[DFT (r2SCAN)] Ru₆TaMo₅Ni₄ (No. 42): average nearest-neighbor distance around Ta (CN = 12) = 2.744 Å